Task: estimate the r2SCAN+rVV10+SOC result for Cu8 In1 (I4/mmm, no. 139).
Answer: cell volume V (18 atoms) 222.1 Å³

Q: What does PBE give for Mo2Ni3P (P63/mmc)?
A: The cell volume V is 144.2 Å³ and the number of atoms in the cell is 12.

Q: What does PBEsol give for N4 Sc2 Ta1 Zr1 (P2/m, no. 10)?
A: The cell volume V (Z = 1) is 88.45 Å³.

Q: What does PBE+D3 give for CdZnSSe (P3m1)?
A: The cell volume V is 94.36 Å³ and the number of atoms in the cell is 4.

Q: What does r2SCAN+rVV10 give for ZrSn3S3Se5 (P3m1)?
A: The cell volume V (Z = 1) is 299.6 Å³ and the volume per atom is 24.96 Å³.

Q: What does MACE-MPA-0 (machine-learned potential) give for Zn4SeTe3 (R3m)?
A: The cell volume V (hexagonal axes) is 679.4 Å³ and the number of formula units Z is 3.

Task: estimate the PBE result for Na2 O1 S1 (P31m, no. 157).
Answer: cell volume V 215.9 Å³ and number of formula units Z 3

Task: estimate the MACE-MPA-0 (machine-learned potential) result for As2 Cd4 Cs2 K1 Rb1 Sb2 (P1, no. 1).
Answer: cell volume V (24 atoms) 834.1 Å³

Task: estimate the SevenNet-0+D3(BJ) (machine-learned potential) result for ZrP2O6F2 (P-3m1).
Answer: cell volume V 150.3 Å³ and number of formula units Z 1

Q: What does r2SCAN give for Ba2 Pd1 Sr1 (Immm, no. 71)?
A: The cell volume V is 391.4 Å³ and the number of atoms in the cell is 8.

Task: estimate the MACE-MPA-0 (machine-learned potential) result for VNi2Al (Fm-3m).
Answer: cell volume V (16 atoms) 194.2 Å³

Q: What does r2SCAN give for Cu1 Ni9 Sb2 (P4/mmm, no. 123)?
A: The cell volume V (12 atoms) is 143.5 Å³.

Q: What does BEEF-vdW give for Co2 Sn2 Sr1 (I4/mmm, no. 139)?
A: The cell volume V is 217.9 Å³ and the number of formula units Z is 2.

Task: estimate the r2SCAN result for calcite calcium carbonate.
Answer: cell volume V (hexagonal axes) 370.3 Å³ and number of atoms in the cell 30

Task: estimate the PET-MAD-S 1.6+D3(BJ) (machine-learned potential) result for Al4 Cl4 S3 Se1 (P3m1, no. 156).
Answer: cell volume V (Z = 1) 284.8 Å³

Q: What does HSE06 give for LaNd2TaO7 (Pnma)?
A: The cell volume V (Z = 4) is 644.6 Å³ and the volume per atom is 14.65 Å³.